r²SCAN gives B19 VPt [Pmma] (at 300 K) a median group velocity of heat-carrying phonons along the direction of highest thermal conductivity of 2.1 km/s and a median relaxation time of heat-carrying phonons along the highest-κ direction of 13 ps. r2SCAN+U gives ZnCo3O7 [R-3, no. 148] (at 600 K) a median group velocity of heat-carrying phonons along the direction of highest thermal conductivity of 3.3 km/s and a median relaxation time of heat-carrying phonons along the highest-κ direction of 8.9 ps. r2SCAN+rVV10 gives alpha-vanadium pentoxide [Pmmn, no. 59] (at 600 K) a median group velocity of heat-carrying phonons along the direction of highest thermal conductivity of 3.2 km/s and a median relaxation time of heat-carrying phonons along the highest-κ direction of 1.6 ps. r2SCAN+rVV10 predicts that RbInS2 [I4/mcm, no. 140] (at 300 K) has a median group velocity of heat-carrying phonons along the direction of highest thermal conductivity of 2.2 km/s and a median relaxation time of heat-carrying phonons along the highest-κ direction of 9.9 ps.